According to r²SCAN+rVV10, Cu(111) with a VRh₃(110) overlayer, coincidence cell 3 has a work of separation of 3.59 J/m², a shortest distance across of 2.43 Å and a contact potential of -0.634 eV.
At the r²SCAN+rVV10 level, R-3m Bi2Te3(0001) on Pm-3m SrTiO3(110) shows a work of separation of 0.32 J/m², a shortest distance across of 3.20 Å and an interface dipole of 0.04 eV.
According to r²SCAN+rVV10, K₂Se₃(110) with a BaTiSi₃O₉(0001) overlayer has a work of separation of 0.55 J/m², a shortest distance across of 2.48 Å and an interface dipole of 0.63 eV.
According to r²SCAN+rVV10, cubic C(110) with an AlN(11-20) overlayer has a work of separation of 2.40 J/m² and a shortest distance across of 1.45 Å.
At the r²SCAN+rVV10 level, cubic PbTiO₃(110) with a CuInO₂(11-20) overlayer, coincidence cell 2 shows a work of separation of 1.48 J/m², a shortest distance across of 2.06 Å and an interface dipole of 0.843 eV.
According to r²SCAN+rVV10, the Cu(001)/YVO₄(100) interface (remark: this method failed a lab check: a work of adhesion's change between two substrates) has a work of separation of 0.83 J/m², a work of adhesion (at most twice the metal's surface energy) of 0.83 J/m² and a contact angle of 126 degrees.
At the r²SCAN+rVV10 level, YAg(100) with a Zr(0001) overlayer, coincidence cell 4 shows a work of separation of 2.78 J/m², a shortest distance across of 2.72 Å and a contact potential of 0.346 eV.
At the r²SCAN+rVV10 level, MgF₂(100) with a GaS(0001) overlayer shows a work of separation of 0.20 J/m², a shortest distance across of 3.11 Å and an interface dipole of -0.09 eV.
At the r²SCAN+rVV10 level, ZnPdF₆(01-12) with a monoclinic BiVO₄(010) overlayer shows a work of separation of 0.80 J/m², a shortest distance across of 2.04 Å and an interface dipole of -1.36 eV.
According to r²SCAN+rVV10, Bi₂S₃(100) with a PbF₂(111) overlayer has a work of separation of 0.368 J/m², a shortest distance across of 2.51 Å and an interface dipole of -0.0109 eV.
At the r²SCAN+rVV10 level, P63/mmc CuAlO2(10-10) on Fd-3m Ge(100) shows a work of separation of 0.684 J/m², a shortest distance across of 2.02 Å and an interface dipole of -0.306 eV.
At the r²SCAN+rVV10 level, SrHfO₃(001) with a NiAl(110) overlayer (remark: this method failed a lab check: work of separation) shows a work of separation of 1.54 J/m².
According to r²SCAN+rVV10, KTbS₂(0001) with a BAs(111)B overlayer, coincidence cell 2 has a work of separation of 0.415 J/m², a shortest distance across of 3.30 Å and an interface dipole of 3.51 eV.
At the r²SCAN+rVV10 level, Fd-3m LiZn(100) on P63/mmc LiNbO2(0001) (remark: this method failed a lab check: work of separation) shows a work of separation of 1.05 J/m².
At the r²SCAN+rVV10 level, the Fe(110)/HfN(110) interface shows a work of separation of 3.85 J/m², a work of adhesion (at most twice the metal's surface energy) of 3.85 J/m², a contact angle of 69 degrees and a spacing of 2.14 Å.
According to r²SCAN+rVV10, I4/mcm CoSn2(101) on F-43m InAs(110) (remark: this method failed a lab check: work of separation) has a work of separation of 0.85 J/m².